Simulation summary

When Ti2AmLiO6 in Pmc21 is calculated with r2SCAN, the spacing between the uppermost valence band and the next one of like spin is 0.03 eV.
When N2H8MnSO4F3 in P21/c is calculated with r2SCAN+U+rVV10, the spacing between the uppermost valence band and the next one of like spin is 0.20 eV.
We ran r2SCAN+rVV10 on OsRb2Br4F2 in C2/m and found that its spacing between the uppermost valence band and the next one of like spin is 0.45 eV.
When NbTiO4 in I41md is calculated with r2SCAN+U, the spacing between the uppermost valence band and the next one of like spin is 0.06 eV.
We ran r2SCAN on Cr3InS5 in C2/m and found that its spacing between the uppermost valence band and the next one of like spin is 0.04 eV.
When Cu2CeLaO2Te2 in P4mm is calculated with r2SCAN, the spacing between the uppermost valence band and the next one of like spin is 0.63 eV.
We ran r2SCAN+U on Sr3NiTa2O9 in P-3m1 and found that its spacing between the uppermost valence band and the next one of like spin is 0.03 eV.
We ran r2SCAN+U on RuNiNa4O6 in C2 and found that its spacing between the uppermost valence band and the next one of like spin is 0.01 eV.
When Mn2O(PO4) in Pnnm is calculated with r2SCAN+U, the spacing between the uppermost valence band and the next one of like spin is 0.44 eV.
We ran r2SCAN+U on Ba3Ce2(CO3)5F2 in C2/m and found that its spacing between the uppermost valence band and the next one of like spin is 0.00 eV and its magnitude of the VBM offset between spin channels is 1.75 eV.
When Na2Fe3Cl8 in R-3 is calculated with r2SCAN+U, the spacing between the uppermost valence band and the next one of like spin is 0.00 eV.
We ran r2SCAN+U on NiF2 in Pbcn and found that its spacing between the uppermost valence band and the next one of like spin is 0.00 eV.
We ran r2SCAN+U+rVV10 on TiMnCl6 in P-31m and found that its spacing between the uppermost valence band and the next one of like spin is 0.00 eV.
We ran r2SCAN on ReLi2O3 in R-3c and found that its spacing between the uppermost valence band and the next one of like spin is 0.00 eV.
We ran r2SCAN+U+rVV10 on InMnCaCl5 in C2/c and found that its spacing between the uppermost valence band and the next one of like spin is 0.27 eV.
We ran r2SCAN+U on SrGa3Cr9O19 in P63/mmc and found that its spacing between the uppermost valence band and the next one of like spin is 0.00 eV.
We ran r2SCAN+U on Ti3FeBi5O15 in Cm and found that its spacing between the uppermost valence band and the next one of like spin is 0.38 eV.
We ran r2SCAN+U on AmMoP2O8 in C2/m and found that its spacing between the uppermost valence band and the next one of like spin is 0.14 eV.
When C10H10CoN12O2 in P21/c is calculated with r2SCAN+rVV10, the spacing between the uppermost valence band and the next one of like spin is 0.00 eV and the magnitude of the VBM offset between spin channels is 0.21 eV.
When GaCuCoNb in F-43m is calculated with r2SCAN, the spacing between the uppermost valence band and the next one of like spin is 0.49 eV.
We ran r2SCAN on IrMnLiO6 in C2 and found that its spacing between the uppermost valence band and the next one of like spin is 0.08 eV.
When UInNa2Cl8 in P2/m is calculated with r2SCAN+U, the spacing between the uppermost valence band and the next one of like spin is 0.00 eV and the magnitude of the VBM offset between spin channels is 2.81 eV.
We ran r2SCAN on Cu3AgK4F12 in Im-3m and found that its spacing between the uppermost valence band and the next one of like spin is 0.00 eV.